{"formula": "Cu3ZnAsO8", "sg": "No. 166", "xc": "r2SCAN", "density [g/cm³]": 5.63, "cohesive energy [eV/atom]": 3.72, "states at Fermi level [per eV per atom]": 0.025}
{"formula": "Zn3BeS4", "sg": "No. 25", "xc": "r2SCAN", "volume [Å³/atom]": 18.2}
{"formula": "GdTh2OsSb2", "sg": "No. 194", "xc": "r2SCAN+rVV10", "net moment [μB/atom]": 1.30}
{"formula": "sodium ferrite", "sg": "No. 122", "case": "transition: Néel", "xc": "r2SCAN+U fit to orders, Monte Carlo", "Néel temperature by the fit to orders [K]": 723, "measured": "NaFeO2 (β, orthorhombic, Pna21): Néel temperature = 723 K"}
{"formula": "CsClF4", "sg": "C2/m", "xc": "HSE06", "computed least direct gap [eV]": 5.98, "density [g/cm³]": 3.28, "energy above competing phases [meV/atom]": 18}
{"formula": "LiCoMnF6", "sg": "No. 102", "xc": "r2SCAN+U", "volume [Å³/atom]": 11.2}
{"formula": "YSbI6", "sg": "R3", "case": "sheet, 1 layer", "xc": "PET-OMat-S+D3(BJ) (machine-learned potential)", "cleavage energy [J/m2]": 0.20}
{"formula": "CuMn2Ge2O6(OH)4", "sg": "No. 14", "xc": "r2SCAN", "largest altermagnetic splitting [eV]": 0.49, "mean altermagnetic splitting [eV]": 0.163, "lead of the best altermagnetic order over the best other [meV per magnetic atom]": 1.7}
{"formula": "ordered Mo0.5W0.5C", "sg": "No. 164", "xc": "PBEsol", "density [g/cm³]": 12.20, "mean distance to the nearest neighbour [Å]": 2.195, "lattice constant a [Å]": 2.894, "lattice constant c [Å]": 5.700, "mean distance from the W site to its 6 nearest neighbours [Å]": 2.194}
{"formula": "Pd2IBrCl2", "sg": "No. 7", "xc": "r2SCAN+rVV10", "exfoliation energy [meV/Å²]": 18.6}
{"formula": "LaAgAl2", "sg": "P4/nmm", "xc": "optB88-vdW", "density of states within about 0.2 eV of the Fermi level [states/eV per atom]": 0.450}
{"formula": "Al2AsSb", "sg": "P-4m2", "case": "-0.75% biaxial strain in the (001) plane", "xc": "PBEsol", "elastic constant C13 [GPa]": 47.58, "elastic constant C33 [GPa]": 97.28, "elastic constant C44 [GPa]": 42.51, "energy relative to the unstrained cell [meV/atom]": 0.867, "mean in-plane stress, positive in tension [GPa]": -0.713, "Poisson's ratio (Hill average)": 0.276}
{"formula": "alpha-germanium monoselenide", "sg": "No. 62", "xc": "r2SCAN+D4", "exfoliation energy [meV/Å²]": 26.7}
{"formula": "GdAc4S5", "sg": "No. 87", "xc": "LDA", "depth of absorption at 30.4 nm by TDDFT [nm]": 47.5, "depth of absorption at 58.4 nm by TDDFT [nm]": 9.1, "reflectance at 30.4 nm by TDDFT [%]": 0.73, "reflectance at 58.4 nm by TDDFT [%]": 7.4, "depth of absorption at 30.4 nm over that at 58.4 nm": 5.2}
{"formula": "Cs4PtCN2", "sg": "No. 8", "xc": "r2SCAN", "net moment [μB/atom]": 0.00}
{"formula": "LiFe3O6", "sg": "No. 146", "xc": "r2SCAN", "density [g/cm³]": 4.73, "energy above competing phases [meV/atom]": 10, "cohesive energy [eV/atom]": 4.88}